DFT results

r2SCAN predicts that the point defect V_Pd× in Pt₅PdAg₂ in C2/m, no. 12 (32-atom host supercell) has a density of states within about 0.4 eV of the Fermi energy of 1.011 states/eV per atom.